DFT results

Compound; Space group; Functional; Result
monoclinic Cr2AsPS8; #8; r2SCAN+rVV10; "unit cell volume 495.5 Å³; number of atoms in the cell 24; volume per atom 20.65 Å³"
Cs2TeI6; Fm-3m; PBE; "unit cell volume 1783 Å³; number of atoms in the cell 36"